First-principles data

Task: estimate the PBEsol+DMFT at 600 K result for triple perovskite barium cobalt tantalate.
Answer: magnetic-ion contribution to the states at the poorer edge of that gap 6 %